- orthorhombic AlClO (Pmmn): r2SCAN+rVV10 bulk modulus B$_{0}$ 54 GPa
- tetragonal BeNb$_{2}$ (I4/mcm): r2SCAN bulk modulus B$_{0}$ 171 GPa
- hexagonal AuGa$_{3}$Ge$_{2}$Sc$_{3}$ (P$\bar{6}$2m): MACE-MPA-0 (machine-learned potential) bulk modulus B$_{0}$ 98 GPa
- tetragonal Se$_{2}$Si (I$\bar{4}$2d): r2SCAN+rVV10 bulk modulus B$_{0}$ 28 GPa
- Al2B2N2SbAs (Cm): PBEsol bulk modulus B$_{0}$ 133 GPa
- trigonal Ca$_{3}$SSe$_{2}$ (P$\bar{3}$m1): PBEsol bulk modulus B$_{0}$ 55 GPa
- Mg2Ag3Zn4 (C2/m): r2SCAN bulk modulus B$_{0}$ 82 GPa
- B2 CaTl: r2SCAN+rVV10 bulk modulus B$_{0}$ 39 GPa
- monoclinic Ge$_{3}$HfO$_{8}$ (C2/m): r2SCAN bulk modulus B$_{0}$ 244 GPa
- RbBe2(BO3)F2 (R-3c): r2SCAN bulk modulus B$_{0}$ 56 GPa
- monoclinic Cd$_{2}$HfMg$_{3}$Pd$_{4}$ (C2/m): PBEsol bulk modulus B$_{0}$ 97 GPa
- tetragonal AgVZn$_{6}$ (P4/mmm): PET-MAD-S 1.6 (machine-learned potential) (remark: doubtful: it relaxed to a cell whose proportions differ from the given one's by over 8%) bulk modulus B$_{0}$ 101 GPa
- tetragonal PrRuSi (P4/nmm): r2SCAN bulk modulus B$_{0}$ 79 GPa
- cubic Ge$_{6}$Rh$_{7}$Sc$_{4}$ (Im$\bar{3}$m): r2SCAN bulk modulus B$_{0}$ 166 GPa
- orthorhombic CoGe$_{2}$Sm (Cmcm): r2SCAN bulk modulus B$_{0}$ 113 GPa
- monoclinic O$_{8}$P$_{2}$V$_{3}$ (C2/m): r2SCAN+U bulk modulus B$_{0}$ 153 GPa
- hexagonal La$_{3}$Sb$_{2}$Te$_{3}$ (P6$_{3}$/mcm): PBEsol bulk modulus B$_{0}$ 49 GPa
- hexagonal B$_{6}$MgTiZr (P6mm): r2SCAN bulk modulus B$_{0}$ 205 GPa
- KGdHfO4 (Pnma): r2SCAN bulk modulus B$_{0}$ 107 GPa
- WCo2Rh (Cmcm): r2SCAN bulk modulus B$_{0}$ 263 GPa
- triclinic C$_{15}$H$_{9}$N$_{3}$O$_{2}$ (P$\bar{1}$): r2SCAN+rVV10 bulk modulus B$_{0}$ 14 GPa
- tetragonal AuLuScTc (P4/nmm): PBEsol bulk modulus B$_{0}$ 121 GPa
- tetragonal Ir$_{2}$La$_{4}$Pt (I$\bar{4}$2d): r2SCAN bulk modulus B$_{0}$ 70 GPa
- orthorhombic Ni$_{3}$Rh$_{3}$V$_{2}$ (Pmmm): r2SCAN bulk modulus B$_{0}$ 235 GPa
- LaRh5SbP2 (P4/mmm): r2SCAN bulk modulus B$_{0}$ 158 GPa
- Hf4Pd (I4/mmm): r2SCAN bulk modulus B$_{0}$ 117 GPa
- AlF$_{6}$LiSr (LiSAF): BEEF-vdW bulk modulus B$_{0}$ 58 GPa
- orthorhombic BiP$_{2}$Y$_{4}$ (Cmcm): r2SCAN+rVV10 bulk modulus B$_{0}$ 74 GPa
- orthorhombic Al$_{5}$Co$_{6}$Sc (Cmmm): r2SCAN bulk modulus B$_{0}$ 157 GPa
- cubic GaSb: r2SCAN+rVV10 bulk modulus B$_{0}$ 56 GPa [experimental value: bulk modulus 56.3 GPa (zincblende)]
- Ag2HgSnS4 (Pmn21): r2SCAN+rVV10 bulk modulus B$_{0}$ 59 GPa
- orthorhombic AlPd$_{3}$Y$_{3}$ (Cmcm): r2SCAN bulk modulus B$_{0}$ 93 GPa